crystal; symmetry; system; theory; remark; result; measured
CaAl2Se4 (calcium aluminum selenide); P4/nbm; -; r2SCAN+rVV10; -; "average QTAIM atomic volume of Ca 15.0 Å³; average QTAIM atomic volume of Al 5.9 Å³; average QTAIM atomic volume of Se 36.4 Å³"; -
CsVI3 (cesium vanadium iodide); P63/mmc; -; r2SCAN+U+rVV10; -; "rms atomic displacement of cesium per Cartesian direction at 298 K 0.195 Å; rms atomic displacement of vanadium per Cartesian direction at 298 K 0.136 Å; rms atomic displacement of iodine per Cartesian direction at 298 K 0.155 Å"; -
B5N2P2As; Imm2; -; HSE; -; calculated smallest direct gap 1.668 eV; -
Y4RhPd3; Pmm2; -; r²SCAN; -; "Im ε_inter at ħω = 3 eV 11; Im ε_inter at ħω = 5 eV 6.5"; -
PaCeSi2O8; I-4m2; -; r²SCAN; -; "average QTAIM atomic volume of Ce 15.6 Å³; average QTAIM atomic volume of Pa 15.2 Å³; average QTAIM atomic volume of Si 2.9 Å³; average QTAIM atomic volume of O 14.8 Å³"; -
V2Cr2C3 (vanadium chromium carbide); C2/m; -; r²SCAN; -; average volume per atom 9.8 Å3/atom; -
layered MoLiO2; R-3m; -; HSE; -; "density of states within about 0.2 eV of the Fermi energy 0.183 states/eV per atom; average vF 8.351 10⁵ m/s"; -
AlGa3Sn4Te4 (aluminum gallium tin telluride); Pm; -; LDA; -; density of states within about 0.4 eV of the Fermi energy 0.166 states/eV per atom; -
Cmme Pb2OClF(001) on Fm-3m PbS(100), fit 2; -; -; r2SCAN+rVV10; -; "separation work 0.394 J m-2; minimum atom–atom distance between film and substrate 2.47 Å; interface dipole (ID) 0.341 eV"; -
Ca-Rh-In compound Ca3Rh5In; P-3m1; spin-orbit: if heavy; isotropic Eliashberg theory in r2SCAN; -; r2SCAN superconducting transition temperature from isotropic Eliashberg theory including any spin-orbit correction 0.0 K; -
MgCd2ZnTe4 (magnesium cadmium zinc telluride); I-4; conduction electrons; r2SCAN with spin–orbit coupling; -; "maximum power factor per unit relaxation time (PF/τ) for Seebeck magnitudes ≥ 100 μV/K at 600 K 3.9 ×10¹⁰ W/(m K² s); maximum power factor per unit relaxation time (PF/τ) for Seebeck magnitudes ≥ 100 μV/K at 900 K 8.9 ×10¹⁰ W/(m K² s)"; -
Ta2Ga3Al3; P-4m2; -; r²SCAN; -; calculated E_gap 0.00 eV; -
Ag2HgCl4 (silver mercury chloride); I-42m; -; r2SCAN+rVV10; -; "energy above the convex hull 87 meV atom⁻¹; atomization energy per atom 2.42 eV atom⁻¹; density ρ 5.04 g/cm³; SOC-corrected formation energy -0.656 eV atom⁻¹"; -
Li2SiO3; Cmc21; -; HSE06+BSE; -; "ground-state direct-exciton binding energy 1.394 eV; spectral position of the lowest-energy bright exciton 6.098 eV; refractive index at 589 nm including excitonic effects 1.672"; refractive index = 1.604 (greatest principal value)
C10H22MnN4O16P4; P-1; under 2.5 GPa pressure; rev-vdW-DF2+U; -; highest spin moment of any atom 4.657 μB; -
CsLa2AgSe4 (cesium lanthanum silver selenide); C2/m; -; r2SCAN+rVV10; -; ΔHf -1.78 eV atom⁻¹; -
YScIn2N4; R-3m; -; MACE-MPA-0 (machine-learned potential); -; "modulus of rigidity (Hill average) 75.54 GPa; E_VRH 191.1 GPa; single-crystal elastic constant C11 284.6 GPa; single-crystal elastic constant C12 94.79 GPa; single-crystal elastic constant C13 67.78 GPa; single-crystal elastic constant C33 209.6 GPa"; -
HgCdSSe; I-4m2; -; GGA-PBEsol; -; relative energy E_rel (reference: Pmm2 ordering) -1.028 meV atom⁻¹; -
FeCuBr2Cl2; P1; -; r2SCAN+U+rVV10; -; "energy above the convex hull 92 meV atom⁻¹; density ρ 3.77 g/cm³"; -
Ca-Rh-In compound Ca6Rh2In; Immm; -; r²SCAN; -; ΔHf -0.39 eV atom⁻¹; -
rhombohedral B4C; -; -; r2SCAN with spin–orbit coupling; -; "intrinsic Saa(900 K) -27 uV/K; thermoelectric power of the undoped crystal parallel to the c axis at 900 K 796 uV/K"; -
SnTe2Se; Cmcm; -; r2SCAN+rVV10; -; "plasma frequency ωp 3.66 eV; Fermi-surface rms average of vF 6.25 ×10⁵ m/s; resistivity–mean free path product (ρλ) 25.7 ×10⁻¹⁶ Ω m²; minimum unscreened plasma frequency 1.28 eV; maximum plasma frequency 4.63 eV; electrical resistivity times electron mean free path (ρ·λ) for transport along the best axis 16.7 ×10⁻¹⁶ Ω m²"; -
Ca-Cd-Al compound Ca3Cd2Al; P4/mmm; -; PET-MAD-S 1.6 (machine-learned potential); -; lowest zone-center optical phonon frequency (negative if imaginary) 66.70 cm-1; -
BiSe2 (bismuth selenide); C2/m; -; an optimally tuned hybrid (PBE-based); -; "tuned short-range exact-exchange mixing parameter 23.4 %; quadratic spread of the Wannier function used to tune the functional 3.67 Å²"; -
W-Mo compound W5Mo7; C2/m; -; r²SCAN; -; "free-carrier plasma energy without interband screening 7.49 eV; smallest principal Drude plasma energy ħω_p 7.44 eV; lowest plasmon excitation energy 10.80 eV; solar absorptance of an opaque sample 36 %; visible light transmission (VLT) through a 10 nm film 15 %; bandwidth of hyperbolic dispersion 0.00 eV"; -
Ba-Ir-Zn-Al compound BaIrZnAl2; P4/mmm; -; r²SCAN; -; "minimum Ir–Al interatomic distance 2.39 Å; minimum Ir–Zn interatomic distance 2.49 Å; minimum Ba–Zn interatomic distance 3.38 Å"; -
Pd3Au; I4/mmm; -; r²SCAN; -; "minimum Pd–Au interatomic distance 2.80 Å; Pd–Pd nearest-neighbor distance 2.80 Å"; -
H interstitial at the Ag(110)/GaAs(110) interface; -; 1.1 × 10¹⁴ atoms per square centimeter; r²SCAN; "another sort of site lies lower; an idealized interface; this method failed its lab check on Si and Ge"; "segregation energy from bulk GaAs -1.53 eV; E(impurity at interface) − E(impurity in bulk Ag) -0.49 eV; n-type SBH modulation by the interfacial dopant, relative to the undoped contact 0.02 eV"; -
BaNbV2O8 (barium niobium vanadium oxide); C2/m; -; HSE; -; "largest sphere-integrated V moment magnitude 0.26 μB; largest sphere-integrated Nb moment magnitude 0.22 μB"; -
Sc2HfZrN4 (scandium hafnium zirconium nitride); P2/m; -; r²SCAN; -; "visible light transmission (VLT) through a 10 nm film 90 %; bandwidth of hyperbolic dispersion 0.00 eV; mean imaginary part of the interband dielectric function from 800 to 2500 nm 1.5"; -
Sr2SbO2Se2; C2/m; -; r²SCAN; -; "PDOS(EF) of strontium 4d orbitals per eV per atom of Sr 0.10; PDOS(EF) of antimony 5s orbitals per eV per atom of Sb 0.53; PDOS(EF) of antimony 5p orbitals per eV per atom of Sb 0.029; PDOS(EF) of oxygen 2p orbitals per eV per atom of O 0.24; PDOS(EF) of selenium 4p orbitals per eV per atom of Se 0.31"; -
Ca-La-Cu compound CaLaCu4; Immm; -; r²SCAN; -; "a-axis resistivity at room temperature 21 μΩ·cm; ρb(300 K) 25 μΩ·cm; electrical resistivity along the c axis at room temperature 40 μΩ·cm"; -